Simulation summary

Formula & Space group & Method & S_vib at 50 K [J/(mol K)] & S_vib at 100 K [J/(mol K)] & S_vib at 200 K [J/(mol K)] & S_vib at 298 K [J/(mol K)] & S_vib at 600 K [J/(mol K)] & S_vib at 1000 K [J/(mol K)] \\
\hline
AgCuCdSiTe4 & #82 & r²SCAN+rVV10 & 68.0 & 151.2 & 266.4 & 340.8 & 476.8 & 577.6 \\